Computed values

HfHgF6 (Fm-3m) by PBEsol → unit cell volume (Z = 4) 629.3 Å³
Mg2Pd5Ag4Au (Cm) by PBEsol → unit cell volume (Z = 2) 376.0 Å³
Sn4Pd4Co3ZrSc3 (R3m) by PBEsol → volume of the conventional unit cell (hexagonal axes, Z = 3) 766.4 Å³
Zn4GeSiO8 (I-4) by MACE-MPA-0+D3(BJ) (machine-learned potential) → volume of the unit cell 335.7 Å³, number of atoms in the cell 28